formula  symmetry  method  volume dependence of the magnetic moment, ∂ln m/∂ln V  B [GPa]
Cu3 O12 Ru4  Im-3  r2SCAN meta-GGA  0.75  241
Cr4 Ti1 Zr1  P-3m1  r2SCAN meta-GGA  8.36  120
Al16 Co7 Zr6  Fm-3m  r2SCAN meta-GGA  2.76  137
Co1 Ni1  P-6m2  r2SCAN meta-GGA  0.42  227
C1 Co3 Cu1 La1  P6/mmm  r2SCAN meta-GGA  4.52  151
Ga2 Ru2 V3  R-3m  r2SCAN meta-GGA  8.16  194
Mn3V(PO4)4  Pm  r2SCAN+U  0.15  52.4
Al2 Ta1 Ti5  Pbam  r2SCAN meta-GGA  14.5  122